Simulation summary

Within r2SCAN, orthorhombic CrInCdS4 [#74] is found to have a barycentre of the filled part of the Cr 3d band referenced to the valence band edge Ev of -1.86 eV, a S 3p PDOS per atom integrated over occupied states of 4.8 and a barycentre of the filled part of the S 3p band referenced to the valence band edge Ev of -2.33 eV.
Within r2SCAN+rVV10, orthorhombic SnZrTe4 [#36] is found to have a barycentre of the filled part of the Te 5s band referenced to the valence band edge Ev of -11.36 eV, a Te 5p PDOS per atom integrated over occupied states of 4.2 and a barycentre of the filled part of the Te 5p band referenced to the valence band edge Ev of -2.93 eV.
monoclinic NpHg3Se2Cl6 [#12] was studied in r2SCAN+U, where its barycentre of the filled part of the Se 4p band referenced to the valence band edge Ev equals -2.03 eV, its Cl 3p PDOS per atom integrated over occupied states equals 5.4 and its barycentre of the filled part of the Cl 3p band referenced to the valence band edge Ev equals -1.91 eV.
monoclinic C2H5Cl5GaP5 [#14] was studied in r2SCAN+rVV10, where its barycentre of the filled part of the H 1s band referenced to the valence band edge Ev equals -4.76 eV, its Cl 3p PDOS per atom integrated over occupied states equals 5.4 and its barycentre of the filled part of the Cl 3p band referenced to the valence band edge Ev equals -1.98 eV.
Within r2SCAN+rVV10, GaSeCl [Pmn21] is found to have a barycentre of the filled part of the Cl 3p band referenced to the valence band edge Ev of -1.63 eV.
trigonal TcTlKBr6 [#163] was studied in r2SCAN+rVV10, where its barycentre of the filled part of the Tc 4d band referenced to the valence band edge Ev equals -2.92 eV, its Br 4p PDOS per atom integrated over occupied states equals 5.4 and its barycentre of the filled part of the Br 4p band referenced to the valence band edge Ev equals -1.92 eV.
tetragonal UCs2SBr5 [#107] was studied in r2SCAN+U, where its barycentre of the filled part of the S 3p band referenced to the valence band edge Ev equals -0.42 eV, its Br 4p PDOS per atom integrated over occupied states equals 5.3 and its barycentre of the filled part of the Br 4p band referenced to the valence band edge Ev equals -1.73 eV.
Within r2SCAN+rVV10, trigonal CaKSbI6 [#149] is found to have a barycentre of the filled part of the I 5p band referenced to the valence band edge Ev of -1.33 eV.